Calculated properties

ScPo (R-3m), (01-12) surface by DFT-r2SCAN => surface energy 0.48 J/m²
rhombohedral KPrTe2 (R-3m, #166) by DFT-HSE06 => undoped Seebeck coefficient with scattering by density of states (900 K) -112 μV/K